Computed values

According to MACE-MPA-0 (machine-learned potential), GePb2SiC3Sn (space group Pmm2) has a cell volume V (Z = 1) of 149.1 Å³. At the GGA-PBE level, tetragonal SnNbBa<sub>2</sub>O<sub>6</sub> (space group No. 123) shows a cell volume V of 149.7 Å³, a number of formula units Z of 1 and a volume per atom of 14.97 Å³.